First-principles data

According to hybrid DFT (HSE06), BaCu2SiSe3S (space group P1, no. 1) has a high-frequency dielectric constant of 5.82, an index of refraction of 2.41, a refractive index anisotropy (Δn) of 0.336, a sub-bandgap reflectance of 0.171 and an αel of 28.2 Å³ per formula unit.